Calculated properties

ScGaAl2S6 in R3 by PET-MAD-S 1.6 (machine-learned potential) → unit-cell volume (hexagonal axes, Z = 3) 554.9 Å³
Sr5Bi2 in #15 by r²SCAN+rVV10 → cell volume V (28 atoms) 1192 Å³, volume per atom 42.57 Å³
Ca2SnF8 in #12 by MS1 → conventional cell volume 313.6 Å³, number of atoms in the cell 22, volume per atom 14.26 Å³
rock-salt scandium arsenide by GGA-PBE → unit-cell volume 165.4 Å³, number of atoms in the cell 8
gallium vanadate in #63 by GGA-PBEsol → unit cell volume 275.9 Å³, number of formula units Z 4
GdAgCu5 in #166 by PBE+U → conventional cell volume (hexagonal axes) 653.1 Å³, number of atoms in the cell 42
Hf2PdN in R-3m by r²SCAN+rVV10 → unit cell volume (hexagonal axes, 12 atoms) 180.1 Å³, volume per atom 15.01 Å³
alumina in #33 by PET-OMat-S (machine-learned potential) → unit cell volume (Z = 8) 370.2 Å³
TaCrPt6 in P-6m2 by HSE → volume of the unit cell 122.1 Å³, number of formula units Z 1
CoPt2Cu4 in Immm by EAM (force field) → unit cell volume 167.7 Å³, number of atoms in the cell 14, volume per atom 11.98 Å³
MnTa2(P2O7)3 in #14 by r²SCAN+U → conventional cell volume 816.0 Å³, number of atoms in the cell 60
Mg8Mn3O11 in #166 by r²SCAN+U → cell volume V (hexagonal axes, Z = 3) 644.2 Å³
wurtzite InSb in P63mc by PET-OMat-S+D3(BJ) (machine-learned potential) → unit cell volume (Z = 2) 140.5 Å³, volume per atom 35.13 Å³
GaAl3N4 in #44 by GGA-PBEsol → cell volume (16 atoms) 161.8 Å³
TiNi5Ge in #8 by r²SCAN → conventional cell volume 160.2 Å³, number of atoms in the cell 14, volume per atom 11.44 Å³
SrMgSnCl6 in P42nm by r²SCAN+rVV10 → cell volume V 508.9 Å³, number of formula units Z 2
wulfenite (lead molybdate) by AM05 → cell volume (Z = 4) 359.8 Å³
HfScAu8Zn2 in #2 by optPBE-vdW → unit cell volume 217.9 Å³, number of atoms in the cell 12, volume per atom 18.16 Å³
CaRuSb2Te6 in Pm by r²SCAN → unit cell volume 2522 Å³, number of atoms in the cell 80
FePb in #65 by HSE → conventional cell volume (12 atoms) 258.8 Å³
MgHf3ZrN5 in #8 by MACE-MPA-0 (machine-learned potential) → volume of the unit cell (20 atoms) 229.9 Å³
SbB3P2As2 in #156 by HSE → conventional cell volume (8 atoms) 124.9 Å³, volume per atom 15.61 Å³
KTlRuF6 in F-43m by GGA-PBEsol → unit cell volume (Z = 4) 592.8 Å³
CeIn3 in Pm-3m by AM05 → unit cell volume (Z = 1) 98.92 Å³, volume per atom 24.73 Å³
In3AlSb4 in Cm by PET-OMAD-S (machine-learned potential) → volume of the conventional unit cell 530.3 Å³, number of atoms in the cell 16, volume per atom 33.14 Å³
Ag14Sb12O37 in #44 by r²SCAN → conventional cell volume (Z = 2) 1657 Å³, volume per atom 13.15 Å³
Ca4In in I4/m by GGA-PBEsol → unit-cell volume 352.6 Å³, number of atoms in the cell 10
CdZnSeTe in #9 by PET-OMAD-S (machine-learned potential) → unit cell volume 445.9 Å³, number of atoms in the cell 16
CdMn2O3 in #71 by r²SCAN+U → volume of the conventional unit cell 140.4 Å³, number of formula units Z 2, volume per atom 11.70 Å³
δ-niobium nitride by GGA-PBE → conventional cell volume 87.00 Å³, number of atoms in the cell 8
tetragonal rutile tin dioxide by GGA-PBEsol → volume of the unit cell 73.28 Å³, number of formula units Z 2
BaMgO2 in P4/mmm by OFR2 → volume of the unit cell 65.43 Å³, number of formula units Z 1